Simulation summary

Mg2Zn2N2IBr (Pbca) was studied in r2SCAN+rVV10, where its E_form equals -0.78 eV per atom.